Calculated properties

AM05+U predicts that ordered Cd₀.₈Zn₀.₂Se₀.₄Te₀.₆ in #160 has a volume of the unit cell (hexagonal axes) of 925.7 Å³ and a number of atoms in the cell of 30.
r²SCAN+U predicts that Li₂CoFe₃O₆ in #5 has a volume of the unit cell (Z = 2) of 221.8 Å³.
Stillinger-Weber (force field) predicts that ZnS in #186 has a volume of the unit cell of 631.9 Å³, a number of atoms in the cell of 32 and a volume per atom of 19.75 Å³.
r²SCAN+U gives CoThBr₆ in #146 a volume of the unit cell (hexagonal axes, 24 atoms) of 824.2 Å³ and a volume per atom of 34.34 Å³.
rev-vdW-DF2 gives Sb₆Te₁₃ in #166 a volume of the unit cell (hexagonal axes, 57 atoms) of 1830 Å³.
DFT-LDA predicts that Ga₃PAsSb in #44 has a volume of the unit cell of 278.3 Å³ and a number of atoms in the cell of 12.
r2SCAN meta-GGA predicts that MgCd2ZnS4 in P-42m has a volume of the unit cell of 184.5 Å³ and a number of formula units Z of 1.
PET-MAD-S 1.6+D3(BJ) (machine-learned potential) gives ordered WSe₁.₅Te₀.₅ in #11 a volume of the unit cell of 264.4 Å³ and a number of atoms in the cell of 12.
MS2 gives CrOCl in #59 a volume of the unit cell of 101.6 Å³ and a number of formula units Z of 2.
r²SCAN+rVV10 predicts that CsAuPuTe₃ in #11 has a volume of the unit cell of 420.5 Å³ and a number of atoms in the cell of 12.
MACE-MPA-0 (machine-learned potential) predicts that AgIn₃P₂Se₂ in #115 has a volume of the unit cell of 222.6 Å³ and a number of atoms in the cell of 8.
CHGNet 0.3.0 (machine-learned potential) gives Ba₂FeTaO₆ in #225 (remark: not the ground state) a volume of the unit cell (40 atoms) of 551.2 Å³.